Calculated properties

In2BaTe2S2 (Cccm), T = 600 K by r²SCAN+rVV10 -> lattice thermal conductivity within one 100 nm grain (a) 0.90 W/(m K), lattice thermal conductivity within one 100 nm grain (b) 0.50 W/(m K), lattice thermal conductivity within one 100 nm grain (c) 0.43 W/(m K)
TbAsO4 (I41/amd), T = 300 K by r2SCAN meta-GGA -> lattice thermal conductivity within one 100 nm grain (a) 6.4 W/(m K), lattice thermal conductivity within one 100 nm grain (b) 6.4 W/(m K), lattice thermal conductivity within one 100 nm grain (c) 7.9 W/(m K)
Sn4RbS8 (C2/m), T = 300 K by r²SCAN+rVV10 (remark: metallic, and in good metals electrons carry most of the heat; the lattice part leaves out scattering by electrons, so may be too high) -> lattice thermal conductivity within one 100 nm grain (a) 2.6 W/(m K), lattice thermal conductivity within one 100 nm grain (b) 2.6 W/(m K), lattice thermal conductivity within one 100 nm grain (c) 1.1 W/(m K)
Bi2SrO6 (P63/mcm), T = 300 K by r2SCAN meta-GGA -> lattice thermal conductivity within one 100 nm grain (a) 4.1 W/(m K), lattice thermal conductivity within one 100 nm grain (b) 4.1 W/(m K), lattice thermal conductivity within one 100 nm grain (c) 2.4 W/(m K)
K2ZrI6O18 (R-3), T = 300 K by r2SCAN meta-GGA -> lattice thermal conductivity within one 100 nm grain (a) 1.1 W/(m K), lattice thermal conductivity within one 100 nm grain (b) 1.1 W/(m K), lattice thermal conductivity within one 100 nm grain (c) 1.1 W/(m K)
CrLiCl4 (Imma), T = 300 K by r²SCAN+U -> lattice thermal conductivity within one 100 nm grain (a) 4.3 W/(m K), lattice thermal conductivity within one 100 nm grain (b) 1.0 W/(m K), lattice thermal conductivity within one 100 nm grain (c) 1.1 W/(m K)
trigonal Rb2GeF6, T = 300 K by r2SCAN meta-GGA -> lattice thermal conductivity within one 100 nm grain (a) 1.2 W/(m K), lattice thermal conductivity within one 100 nm grain (b) 1.2 W/(m K), lattice thermal conductivity within one 100 nm grain (c) 0.97 W/(m K)
AlPS4 (I222), T = 300 K by r²SCAN+rVV10 -> lattice thermal conductivity within one 100 nm grain (a) 15 W/(m K), lattice thermal conductivity within one 100 nm grain (b) 0.59 W/(m K), lattice thermal conductivity within one 100 nm grain (c) 0.81 W/(m K)
γ-B, T = 600 K by r2SCAN meta-GGA -> lattice thermal conductivity within one 100 nm grain (a) 13 W/(m K), lattice thermal conductivity within one 100 nm grain (b) 10 W/(m K), lattice thermal conductivity within one 100 nm grain (c) 7.7 W/(m K)
Co3Ca2O8 (P-1), T = 600 K by r²SCAN+U -> lattice thermal conductivity within one 100 nm grain (a) 6.9 W/(m K), lattice thermal conductivity within one 100 nm grain (b) 6.7 W/(m K), lattice thermal conductivity within one 100 nm grain (c) 4.8 W/(m K)
GaSO4F (C2/c), T = 600 K by r2SCAN meta-GGA -> lattice thermal conductivity within one 100 nm grain (a) 2.6 W/(m K), lattice thermal conductivity within one 100 nm grain (b) 1.4 W/(m K), lattice thermal conductivity within one 100 nm grain (c) 2.3 W/(m K)
CrGaSbO6 (P42nm), T = 300 K by r²SCAN+U -> lattice thermal conductivity within one 100 nm grain (a) 9.9 W/(m K), lattice thermal conductivity within one 100 nm grain (b) 9.9 W/(m K), lattice thermal conductivity within one 100 nm grain (c) 9.0 W/(m K)
RuOF3 (P212121), T = 600 K by r2SCAN meta-GGA -> lattice thermal conductivity within one 100 nm grain (a) 1.3 W/(m K), lattice thermal conductivity within one 100 nm grain (b) 2.5 W/(m K), lattice thermal conductivity within one 100 nm grain (c) 1.5 W/(m K)
HoPO4 (I41/amd), at 300 K by r2SCAN meta-GGA -> lattice thermal conductivity within one 100 nm grain (a) 8.1 W/(m K), lattice thermal conductivity within one 100 nm grain (b) 8.1 W/(m K), lattice thermal conductivity within one 100 nm grain (c) 9.8 W/(m K)
Mg6Ge2Si (Immm), T = 600 K by r2SCAN meta-GGA -> lattice thermal conductivity within one 100 nm grain (a) 2.9 W/(m K), lattice thermal conductivity within one 100 nm grain (b) 2.8 W/(m K), lattice thermal conductivity within one 100 nm grain (c) 2.5 W/(m K)
Sr3TeS2 (P-3m1), at 300 K by r²SCAN+rVV10 -> lattice thermal conductivity within one 100 nm grain (a) 3.3 W/(m K), lattice thermal conductivity within one 100 nm grain (b) 3.3 W/(m K), lattice thermal conductivity within one 100 nm grain (c) 3.0 W/(m K)